First-principles data

Task: estimate the DFT-r2SCAN result for rhombohedral CHfNNb in R3m.
Answer: conventional cell volume (hexagonal axes, 12 atoms) 138.2 Å³

Q: What does DFT-PBE give for stishovite (O2Si)?
A: The unit cell volume (6 atoms) is 48.28 Å³.

Task: estimate the PET-OMat-S (machine-learned potential) result for monoclinic Cd2Mg2SSe5Sn2 in Cm.
Answer: volume of the unit cell (24 atoms) 571.0 Å³

Q: What does DFT (LDA) give for orthorhombic IrNbZr2 in Ama2?
A: The unit cell volume (16 atoms) is 285.5 Å³.